Computed values

When orthorhombic Eu₂CdAs₂ (space group Cmc2₁) is calculated with r2SCAN+rVV10, the magnetic moment per formula unit is 14.0 μB.
When orthorhombic Mo₄RhB₄ (space group Amm2) is calculated with DFT (r2SCAN), the net moment is 0.00 μB/formula unit.
When rhombohedral YAgO₂ (space group R3̄m) is calculated with DFT (r2SCAN), the net magnetic moment is 0.00 μB/formula unit.
We ran DFT (r2SCAN) on triclinic Sr₂LaRuO₆ (space group P1̄) (remark: another spin order may be lower) and found that its magnetic moment is 3.00 μB per formula unit.
When Ba2LuWO6 (space group Fm-3m) is calculated with DFT (r2SCAN), the net moment is 0.99 μB/formula unit.
We ran hybrid DFT (HSE06) on kesterite-type Cu₂ZnSiS₄ and found that its magnetic moment per formula unit is 0.00 μB.
We ran DFT (r2SCAN) on monoclinic ZnW₂O₅ (space group P2₁) and found that its total spin moment is 0.00 μB/formula unit.
When orthorhombic LiFeNO₄ (space group Pnma) is calculated with rev-vdW-DF2 (remark: not the ground state), the magnetic moment is 4.00 μB/formula unit.
When monoclinic NaNi₃O₆ (space group Cm) is calculated with r2SCAN+U (remark: the magnetic order is undecided), the total magnetic moment is 1.0 μB per formula unit.
When triclinic As₂Se₅ (space group P1̄) is calculated with DFT (r2SCAN), the total magnetic moment is 0.00 μB/formula unit.
When cubic Ac₂PtSi (space group Fm3̄m) is calculated with DFT (r2SCAN), the magnetic moment per formula unit is 0.00 μB.
We ran r2SCAN+rVV10 on tetragonal Cs₂PdI₅ (space group P4/mmm) and found that its total magnetic moment per formula unit is 0.00 μB.
We ran r2SCAN+rVV10 on orthorhombic HgAu₂S₂ (space group P2₁2₁2₁) and found that its magnetic moment is 0.00 μB per formula unit.
We ran DFT (PBE) on Ce2BeSi3 (space group P-6m2) and found that its magnetic moment is 0.00 μB/formula unit.
We ran rev-vdW-DF2 on NbMn2 (space group P63/mmc) (remark: in its own antiferromagnetic order) and found that its magnetic moment is 0.00 μB per formula unit.
When orthorhombic AcTaO₄ (space group Pbca) is calculated with DFT (r2SCAN), the total magnetic moment per formula unit is 0.00 μB.
We ran DFT (PBE) on orthorhombic VMoNiGa₂ (space group Cmce) and found that its magnetic moment per formula unit is 0.00 μB.
When tetragonal NiFe (space group I4₁/amd) is calculated with DFT (PBEsol), the total spin moment is 3.25 μB per formula unit.
When monoclinic Zn₂In₂Se₅ (space group C2) is calculated with r2SCAN+rVV10, the magnetic moment is 0.00 μB per formula unit.
When rhombohedral Sr₇Fe₂O₁₀ (space group R3̄m) is calculated with DFT (r2SCAN), the net moment is 0.00 μB/formula unit.
We ran DFT (r2SCAN) on tetragonal Re₄Fe₂PtNi₃ (space group P4mm) (remark: another spin order may be lower) and found that its magnetic moment is 4.87 μB/formula unit.
When Mn2Fe2NiPd2 (space group I4mm) is calculated with DFT (PBEsol) (remark: another spin order may be lower), the total magnetic moment per formula unit is 9.58 μB.
When RbK3Cr2F12 (space group P-4m2) is calculated with DFT (r2SCAN) (remark: another spin order may be lower), the magnetic moment per formula unit is 4.01 μB.
When monoclinic Cu₂MnSnO₄ (space group P2/m) is calculated with r2SCAN+U, the total spin moment is 0.00 μB/formula unit.
When tetragonal Ni₂FeSb (space group P4/nmm) is calculated with DFT (r2SCAN) (remark: the magnetic order is undecided), the magnetic moment is 3.50 μB/formula unit.
We ran r2SCAN+rVV10 on Pt3Rh2Se10 (space group P-3m1) and found that its net magnetic moment is 0.00 μB per formula unit.
When trigonal KBa (space group P3̄m1) is calculated with DFT (r2SCAN), the net magnetic moment is 0.1 μB per formula unit.
When monoclinic SrPdF₅ (space group C2/c) is calculated with DFT (r2SCAN), the net moment per formula unit is 0.00 μB.
We ran r2SCAN+rVV10 on IrN2O7 (space group P1) and found that its total spin moment is 0.00 μB/formula unit.
We ran revTPSS on tetragonal Pr₂CuO₄ (space group I4/mmm) (remark: other calculations of this phase find no net moment) and found that its net magnetic moment is 3.51 μB per formula unit.
When hexagonal Ti₉Ge₂N₈ (space group P6₃/mmc) is calculated with DFT (r2SCAN), the total spin moment per formula unit is 0.00 μB.
We ran DFT (r2SCAN) on rhombohedral LaYMg₆ (space group R3̄m) and found that its magnetic moment is 0.00 μB/formula unit.